First-principles data

Cu2 Na2 O7 Si2 (space group #5) by r2SCAN (remark: the magnetic order is undecided) → net magnetic moment 0.2 μB per atom
Na2 Pd2 Sn1 (space group #164) by r2SCAN → density 5.77 g/cm³, energy above competing phases 40 meV/atom, cohesive energy 3.07 eV/atom, states at Fermi level 0.42 per eV per atom
Cd3In (space group Pm-3m) by PBEsol → logarithmic mean energy of the phonons that couple 5.5 meV, London penetration depth without defects 27 nm, coherence length without defects 1076 nm, spread of the superconducting gap over the Fermi surface 28 %, product of λ and the phonons' mean square energy 43 meV²
C1 N2 Zn1 (space group #122) by r2SCAN+D4 → mean electron effective mass 0.78 electron masses